Simulation summary

DFT (r2SCAN) gives YAu (space group Cmcm) an energy of formation of -0.98 eV/atom.
r2SCAN+rVV10 gives Y2S3 (space group Pnma) a net moment of 0.00 μB/atom.